DFT results

Nb₄Ru₃PtSi₈ in No. 121 was studied in DFT (r2SCAN), where its conventional cell volume (32 atoms) equals 480.7 Å³.
Within r2SCAN+rVV10, SrAl2O4 in P21 is found to have a conventional cell volume (28 atoms) of 378.8 Å³ and a volume per atom of 13.53 Å³.